DFT results

r2SCAN with spin–orbit coupling run on Rh₂Fe₂Cr in C2/c finished: magnetic anisotropy energy density = 0.59 MJ/m³, E_MCA = 0.081 meV per magnetic atom, dimensionless magnetic hardness (κ) = 1.29, theoretical (BH)_max = 89 kJ/m³, spin magnetization μ₀M = 0.67 T
r2SCAN with spin–orbit coupling run on Pb₃MnCa₅ in P6₃/mcm finished: magnetic anisotropy energy density = 0.94 MJ/m³, E_MCA = 1.6 meV per magnetic atom
r2SCAN with spin–orbit coupling run on Al₄Ni₁₅Co in P4/mmm finished: magnetic anisotropy energy density = 0.18 MJ/m³, E_MCA = 0.040 meV per magnetic atom, dimensionless magnetic hardness (κ) = 1.11, theoretical (BH)_max = 36 kJ/m³, spin magnetization μ₀M = 0.43 T
r2SCAN with spin–orbit coupling run on CrZr₆Si₂ in P6̄2m finished: magnetic anisotropy energy density = -0.087 MJ/m³, E_MCA = -0.098 meV per magnetic atom
r2SCAN with spin–orbit coupling run on TaRuMgO₆ in P4₂nm finished: magnetic anisotropy energy density = -0.98 MJ/m³, E_MCA = -0.61 meV per magnetic atom
r2SCAN with spin–orbit coupling run on ordered W₀.₇₅Mo₀.₂₅Fe₂ in P3m1 finished: magnetic anisotropy energy density = -3.16 MJ/m³, E_MCA = -0.38 meV per magnetic atom, spin magnetization μ₀M = 1.57 T
r2SCAN with spin–orbit coupling run on Co3Pt12Cu in P4/mmm finished: magnetic anisotropy energy density = 0.28 MJ/m³, E_MCA = 0.13 meV per magnetic atom, spin magnetization μ₀M = 0.48 T
r2SCAN with spin–orbit coupling run on InCoTi₂ in P4/mmm finished: magnetic anisotropy energy density = -0.52 MJ/m³, E_MCA = -0.21 meV per magnetic atom
r2SCAN with spin–orbit coupling run on Pd₃Cr in I4/mmm finished: magnetic anisotropy energy density = -1.26 MJ/m³, E_MCA = -0.46 meV per magnetic atom
r2SCAN with spin–orbit coupling run on PtFe₂W in P4/mmm finished: magnetic anisotropy energy density = -8.45 MJ/m³, E_MCA = -1.4 meV per magnetic atom
r2SCAN with spin–orbit coupling run on CrAlSbO₆ in P4₂nm finished: magnetic anisotropy energy density = 0.068 MJ/m³, E_MCA = 0.038 meV per magnetic atom
r2SCAN with spin–orbit coupling run on C₁₂H₄₄Cl₂MnN₈O₁₀ in P1̄ finished: magnetic anisotropy energy density = 0.0004 MJ/m³, spin magnetization μ₀M = 0.09 T
r2SCAN with spin–orbit coupling run on dicobalt nitride in Pbcn finished: magnetic anisotropy energy density = 0.61 MJ/m³, E_MCA = 0.052 meV per magnetic atom
r2SCAN with spin–orbit coupling run on Mn2N in C2/m finished: magnetic anisotropy energy density = 0.45 MJ/m³, E_MCA = 0.046 meV per magnetic atom
r2SCAN with spin–orbit coupling run on Co₅FeTi₆ in Cmmm finished: magnetic anisotropy energy density = 0.0037 MJ/m³, E_MCA = 0.0006 meV per magnetic atom, spin magnetization μ₀M = 0.33 T
r2SCAN with spin–orbit coupling run on C₅H₆MnN₂O₆ in P2₁/c finished: magnetic anisotropy energy density = 0.029 MJ/m³, E_MCA = 0.035 meV per magnetic atom